Computed values

Calculations on ZrVO4 (space group P2/c) (ion: O, by: vacancy, directions: 3) with a search for hops corrected in HSE06 (with a learned potential, which alone relaxed some or all structures) (remark: here with no correction for the supercell's size) yield a migration barrier for O by vacancies in all three directions, by HSE06 of 0.89 eV.